First-principles data

With r2SCAN+rVV10, we obtain for YKCs2Cl6 (Fm-3m) a unit cell volume (Z = 4) of 1357 Å³.